Simulation summary

Y3MnC4 (Immm) was studied in r²SCAN, where its total magnetic moment equals 0.00 μB per formula unit.
Within r2SCAN+U, PuBrF (#129) is found to have a magnetic moment of 0.00 μB/formula unit.
YScAs (#139) was studied in r²SCAN, where its magnetic moment equals 1.30 μB/formula unit.
NaB2F7 (#63) was studied in r2SCAN+rVV10, where its net moment per formula unit equals 0.00 μB.
Au3Ti6N4 (P3m1) was studied in r²SCAN, where its net magnetic moment equals 0.00 μB/formula unit.
Within HSE06+D3, Bi2Ge2Te5 (#164) is found to have a total spin moment of 0.00 μB/formula unit.
Within r²SCAN, tetragonal magnesium metasilicate garnet is found to have a total magnetic moment of 0.00 μB per formula unit.
Within PBEsol, WRhCo2 (P4/mmm) is found to have a net magnetic moment per f.u. of 0.48 μB.
Within r2SCAN+rVV10, MgCdZnAs2 (#11) is found to have a magnetic moment of 0.00 μB/formula unit.
LiMnTiO4 (#15) was studied in r2SCAN+U, where its magnetic moment per formula unit equals 0.00 μB.
Within r²SCAN, Mn3Cu (#12) is found to have a total spin moment of 0.00 μB/formula unit.
CoCu (#187) was studied in PBE, where its total spin moment per formula unit equals 1.56 μB.
Within r2SCAN+rVV10, LiCN (lithium cyanide) (#62) is found to have a magnetic moment per formula unit of 0.00 μB.
Within PBEsol+SOC, γ′-Ni3Al (Pm-3m) is found to have a magnetic moment of 0.67 μB/formula unit.
CrVO4-type vanadium(III) phosphate (#63) was studied in r2SCAN+U, where its total magnetic moment per formula unit equals 0.00 μB.
BaV6O11 (P63/mmc) was studied in r²SCAN, where its net moment equals 10.00 μB/formula unit.
Within r2SCAN+rVV10, EuPb3 (#221) is found to have a total spin moment per formula unit of 0.00 μB.
Within r2SCAN+rVV10, Cs4NaCl3 (Pm-3m) is found to have a total spin moment of 0.00 μB per formula unit.
Within r²SCAN, Ca3Zn2Ge3 (#63) is found to have a magnetic moment of 0.00 μB/formula unit.
Within r²SCAN, Ca12RhV7O32 (#1) is found to have a total magnetic moment of 0.00 μB per formula unit.
chalcopyrite ZnGeSb2 (I-42d) was studied in HSEsol, where its magnetic moment equals 0.00 μB per formula unit.
YbCu2Si2 (I4/mmm) was studied in r²SCAN, where its magnetic moment equals 0.00 μB per formula unit.
Zr2CrZn3 (#166) was studied in r²SCAN, where its total magnetization equals 0.00 μB per formula unit.
Zr5CdPb3 (#193) was studied in r²SCAN, where its net moment per formula unit equals 0.00 μB.